DFT results

- Nb₃Mo₂Co in P4/mmm: r²SCAN lowest optical-branch frequency at the BZ center (negative for an imaginary mode) 72.36 cm-1
- CrSbBr₆ in C2: r²SCAN+U+rVV10 avg. Bader charge (Cr) 1.49 e, avg. Bader charge (Sb) 1.43 e, avg. Bader charge (Br) -0.49 e
- Rb₄IrO₄ in I4/m: HSE06 calculated smallest direct band-gap energy E_g,dir 2.45 eV
- Sn contact on GaAs(100): r²SCAN with HSE06 band edges (remark: this method failed a lab check: a barrier's change between two contacts on one III–V crystal; this method failed a lab check: a barrier's change between two nitrides or other such compounds on Si or Ge) φ_Bn 0.54 eV, φ_Bp 0.68 eV; vs lab value: Sn on GaAs: Schottky barrier for electrons = 0.82 eV (300 K, n-type, highest reported value)
- BaLaCrTiO₆ in F4̄3m: r²SCAN+U V/N 12.2 Å³/atom
- Heusler Co₂MnSi, single aluminum impurity atom: r²SCAN (remark: it replaces Si) solution energy at the solubility limit -0.05 eV, volume difference relative to the pure host 1.6 Å³ per solute atom
- Mg3(BO3)F3 in P63/m, Si on B's site, in the growth that favours it most: r²SCAN with HSE06 band edges formation energy with the Fermi level at midgap 1.67 eV
- K₃Tl₂S₄ in C2/c: r²SCAN+rVV10 V_zz(Tl) 7.39 ×10²¹ V/m², η_Q(Tl) 0.67
- SrGa2Si2O8 in C2/c, Ga on Sr's site, in the growth that favours it most: r²SCAN with HSE06 band edges energy of formation for net charge +1 with the electron chemical potential at the VBM -0.46 eV, energy of formation for net charge 0 with the electron chemical potential at the VBM 2.98 eV, energy of formation for net charge -1 with the electron chemical potential at the VBM 6.07 eV
- CsHf₁₀CoZn₃Bi₄ in P4mm: r²SCAN volumetric mass density 10.67 g cm⁻³, E_hull (compound itself excluded from the hull) 48 meV per atom, crystal binding energy relative to isolated atoms 4.60 eV atom⁻¹, DOS(E_F) 0.55 per eV per atom
- La₈Mg₂Zn in C2/m: r²SCAN formation energy from the elements -0.07 eV atom⁻¹
- SrIrTeO₆ in P312: r²SCAN avg. on-site spring constant k of Sr 96 N/m, avg. on-site spring constant k of Ir 657 N/m, avg. on-site spring constant k of Te 638 N/m, avg. on-site spring constant k of O 225 N/m